Ti3SBr7 (P3m1) by r2SCAN+U+rVV10 shifted to the HSE06 gap => computed absorption onset energy minus bandgap 0.26 eV, optical absorption edge at 10 μm⁻¹ (direct transitions only) 2.44 eV, absorption coefficient at 589 nm from direct transitions 0.00 per μm, ideal solar cell efficiency for a 0.5 μm thick absorber with direct absorption only 14.1 %